DFT results

formula & symmetry & case & theory & remark & result \\
\hline
quadruple perovskite Cs4Bi2MnCl12 & - & - & r2SCAN+U+rVV10 & - & bulk modulus divided by modulus of rigidity 1.96; longitudinal wave velocity 2.91 km s⁻¹; shear sound velocity 1.61 km s⁻¹; average sound speed v_avg 1.79 km s⁻¹; θ_Debye 169 K; κph,min 0.34 W/mK \\
rubidium thallium sulfide RbTlS & #160 & - & vdW-DF-C09 & - & atomic volume 33 Å³/atom \\
L12 TiIr3 & Pm-3m & +2% biaxial strain in the (111) plane, other dimensions held & DFT-r2SCAN & without LO-TO splitting & highest phonon wavenumber at q = 0 (without LO–TO splitting) 196 cm^-1 \\
In2Al3PAs4 & I-4m2 & at 2 GPa & DFT-PBEsol & - & lowest optical phonon frequency at Γ (imaginary shown as negative) 44.99 cm^-1 \\
Cm2ZrO5 & #15 & - & DFT-HSE06 & - & theoretical energy band gap 3.9 eV \\
BaZrSi2O7 & #5 & - & r2SCAN shifted to the HSE06 gap & - & energy at which direct absorption first reaches 1 per micrometre 6.30 eV; theoretical energy difference ΔE (absorption onset minus band gap) 0.21 eV; energy at which direct absorption first reaches 10 per micrometre 6.49 eV; coefficient of direct absorption for 589 nm light 0.00 per μm; ideal PCE at 0.5 μm absorber thickness (direct transitions only) 0.0 % \\
Y-Pd-Sn compound Y4Pd15Sn & #123 & - & DFT-r2SCAN & - & average net Bader charge per Y atom 1.74 e; average net Bader charge per Pd atom -0.52 e; average net Bader charge per Sn atom 0.88 e \\
magnesium hafnium phosphide MgHf3P4 & #13 & - & DFT-r2SCAN & - & g(EF) 0.32 per eV per atom \\
lithium neptunium selenide Li7NpSe6 & #146 & - & r2SCAN shifted to the HSE06 gap & - & theoretical energy difference ΔE (absorption onset minus band gap) 0.05 eV; energy at which direct absorption first reaches 10 per micrometre 1.68 eV; coefficient of direct absorption for 589 nm light 17 per μm; ideal PCE at 0.5 μm absorber thickness (direct transitions only) 31.5 % \\
RbBa(NH2)3 & #15 & - & r2SCAN shifted to the HSE06 gap & - & index of refraction along b at a wavelength of 589 nm 1.66; refractive index at 589 nm in a direction 12° from the a axis 1.68; refractive index at 10° from [001] at a wavelength of 589 nm 1.73 \\
cubic TiRe(100)/cubic RuGe(100) interface & - & - & r2SCAN+rVV10 & - & shortest interatomic distance across the interface 2.42 Å; interfacial dipole shift 0.07 eV \\
barium hafnium zirconium oxide Ba2HfZrO6 & #123 & -2.4% biaxial strain parallel to (001) & HSE06+BSE & - & index of refraction n at a wavelength of 589 nm accounting for electron-hole attraction 2.227 \\
Sc-Rh-Pt compound Sc2RhPt & #123 & - & DFT-r2SCAN & - & density of states at the Fermi energy including spin-orbit interaction 0.48 per eV per atom; atomization energy per atom with SOC 5.77 eV atom⁻¹ \\
titanium copper oxide Ti4Cu2O & #227 & (110) surface plane & DFT-r2SCAN & - & surface energy per unit area 2.2 J/m² \\
Bi2(SeO3)2(SeO4) & C2/c & - & DFT-r2SCAN & - & rms atomic displacement of bismuth per Cartesian direction at 298 K 0.115 Å; rms atomic displacement of selenium per Cartesian direction at 298 K 0.111 Å; rms atomic displacement of oxygen per Cartesian direction at 298 K 0.154 Å \\
ZnSb2O6 & P42/mnm & Sb vacancy, in the growth that favours it most & r2SCAN with HSE06 band edges & - & defect formation energy at the valence band maximum (q = 0) 9.50 eV; defect formation energy at the valence band maximum (q = -1) 11.60 eV; defect formation energy at the valence band maximum (q = -2) 14.46 eV; defect formation energy at the valence band maximum (q = -3) 17.05 eV; defect formation energy at the valence band maximum (q = -4) 19.98 eV; defect formation energy at the valence band maximum (q = -5) 23.35 eV \\
LuScSe2 & P-6m2 & 2 + 2 superlattice & DFT-r2SCAN & - & average DOS within approximately ±0.4 eV of the Fermi level 0.431 states/eV per atom \\
LiTaOsPb & F-43m & - & mBEEF & - & theoretical energy band gap 0.8 eV \\
iron arsenide FeAs & #194 & - & DFT-r2SCAN & - & principal component of the electric field gradient at the iron site -2.60 ×10²¹ V/m²; asymmetry parameter of the electric field gradient at Fe 0.30; principal component of the electric field gradient at the arsenic site 5.13 ×10²¹ V/m²; asymmetry parameter of the electric field gradient at As 0.95; absolute value of the nuclear quadrupole coupling constant of arsenic 38.6 MHz; maximum arsenic nuclear quadrupole resonance (NQR) frequency 22.0 MHz \\
yttrium silver magnesium telluride YAgMgTe3 & #160 & temperature: 600, bands: hse06, carriers: electrons, doping: 19 & strained cells' stresses (r2SCAN) & - & longitudinal elastic constant supplied to AMSET 61 GPa \\
orthorhombic Mg2SiO4(101)/orthorhombic Zn2SnO4(101) [spinel (111)] interface & - & - & r2SCAN+rVV10 & - & work of interfacial separation 2.16 J/m²; shortest interatomic distance across the interface 1.93 Å; interfacial dipole shift -0.07 eV \\
La2Pt2GeAs & P-6m2 & - & DFT-r2SCAN & - & theoretical energy band gap 0.0 eV \\
Sc2BiO & P4/nmm & (001) surface, 8.3 Å film & DFT-HSE06 & - & theoretical energy band gap 0.0 eV \\
rubidium sodium strontium bromide RbNaSr2Br6 & #146 & - & r2SCAN+rVV10 shifted to the HSE06 gap & - & static index of refraction (electronic only) 1.67; high-frequency dielectric constant ε∞ 2.79; index of refraction n for 589 nm light 1.70; birefringence Δn at long wavelengths 0.007; birefringence at a wavelength of 589 nm 0.007; Abbe number Vd 36 \\
nickel copper silicide Ni3Cu2Si2 & #166 & - & DFT-HSE06 & - & theoretical energy band gap 0.0 eV \\
YSc3Pt2 & Pmc21 & - & DFT-r2SCAN & - & real permittivity ε′ at 633 nm -0.42; absorptive part ε2 of the complex permittivity for 633 nm light 18 \\
β-WB & Cmcm & - & DFT-r2SCAN & - & g(EF) 0.38 per eV per atom \\
strontium silver gold nitride Sr4AgAuN & #63 & - & DFT-r2SCAN & - & theoretical band gap with SOC 0.00 eV \\
calcium indium molybdenum fluoride CaInMoF6 & #163 & - & DFT-HSE06 & - & magnitude of the largest Mo magnetic moment within atomic spheres 1.76 μB \\
lanthanum iridium germanide LaIrGe & #194 & - & DFT-PBEsol & - & E_form -0.8 eV atom⁻¹ \\
A-La2O3 & - & conduction electrons & r2SCAN+SOC & - & Seebeck coefficient α for a doping density of 1e+18/cm³ at room temperature -664 uV/K; Seebeck coefficient α for a doping density of 1e+19/cm³ at room temperature -467 uV/K; Seebeck coefficient α for a doping density of 1e+20/cm³ at room temperature -280 uV/K; Seebeck coefficient α for a doping density of 1e+21/cm³ at room temperature -126 uV/K \\
NpB2Si & #166 & - & PET-OMat-S (machine-learned potential) & - & atomic volume 15 Å³/atom \\